First-principles data

Formula & Space group & Method & Result \\
\hline
rock-salt ThC & Fm-3m & r2SCAN & λ$_{ep}$ 0.70; partial λ of the lowest three phonon branches relative to λ$_{tot}$ 24 %; superconducting T$_c$ 5.9 K; anisotropic T$_c$ 7.6 K; McMillan superconducting critical temperature 6.6 K; Allen-Dynes superconducting critical temperature 6.9 K \\
Co1 Ir1 Ni1 V1 & #47 & r2SCAN & ε$_2$ at 3 eV excluding the intraband (Drude) term 25; ε$_2$ at 5 eV excluding the intraband (Drude) term 6.9 \\